Computed values

Cs2VF6 (space group #63) / PBE+U / cell volume (Z = 4): 706.7 Å³ / volume per atom: 19.63 Å³
Li2MnHfO4 (space group #76) / r2SCAN+U / unit-cell volume (32 atoms): 337.3 Å³
La5Cr3Tc3O18 (space group #1) / DFT (r2SCAN) / conventional cell volume (Z = 1): 358.4 Å³
Co3PtCu3 (space group #160) / MACE-MPA-0 (machine-learned potential) / unit cell volume (hexagonal axes, Z = 3): 259.0 Å³